DFT results

KPd₃HgS₂ in R-3m / r2SCAN / magnetic moment: 0.00 μB per formula unit
NpOCl2 in Immm / r2SCAN+rVV10 / magnetic moment: 0.00 μB per formula unit
NiO₂ in Pbcn / r2SCAN / magnetic moment: 0.00 μB per formula unit
Cr₃AgO₈ in C2/m / TASK (remark: other calculations of this phase find no net moment) / magnetic moment: 2.99 μB per formula unit
FeRhNi₄ in Amm2 / r2SCAN / magnetic moment: 6.80 μB per formula unit
Ba₂Ag(PO₄)₂ in C2/m / r2SCAN / magnetic moment: 0.00 μB per formula unit
Na₂Zn₂Al₇P₉ in R3m / r2SCAN+rVV10 / magnetic moment: 0.00 μB per formula unit
MnCo₂B in I-4 / r2SCAN / magnetic moment: 6.1 μB per formula unit
KNaPb₂ in R-3m / r2SCAN+rVV10 / magnetic moment: 0.00 μB per formula unit
Sc4V4SnGe3 in Amm2 / r2SCAN (remark: the magnetic order is undecided) / magnetic moment: 0.00 μB per formula unit
Cu₃SnO₄ in I4mm / LDA / magnetic moment: 0.00 μB per formula unit
La2FeB10 in Pbam / r2SCAN / magnetic moment: 0.00 μB per formula unit